- Mg1 O6 Pd3 [Cmmm, no. 65]: HSE M_tot 0.00 μB per formula unit
- Al1 F4 Li1 [Cccm, no. 66]: PBE0 M_tot 0.00 μB per formula unit
- ErNi2Sn2 [P21/m]: r²SCAN (remark: 4f moments left out) M_tot 0.00 μB per formula unit
- Na2 O9 Ti4 [C2/m, no. 12]: GGA-PBEsol M_tot 0.00 μB per formula unit
- Mn1 P1 Ru1 [Pnma, no. 62]: r²SCAN M_tot 0.00 μB per formula unit
- Al3 Co5 [I4/mmm, no. 139]: r²SCAN M_tot 6.0 μB per formula unit
- B2 Co1 Nb2 [P4/mbm, no. 127]: r²SCAN M_tot 2.0 μB per formula unit
- Ag1 Li2 O2 [Immm, no. 71]: r²SCAN M_tot 0.00 μB per formula unit
- Co1 Ni3 Pd1 [Imm2, no. 44]: GGA-PBEsol (remark: another spin order may be lower) M_tot 4.00 μB per formula unit
- MgScSbO5 [C2/c]: r²SCAN+rVV10 M_tot 0.00 μB per formula unit
- C2 Co2 O7 [C2, no. 5]: r²SCAN+U M_tot 0.00 μB per formula unit
- Fe2 Ni1 Pt1 [Pmmm, no. 47]: DFT-LDA M_tot 6.30 μB per formula unit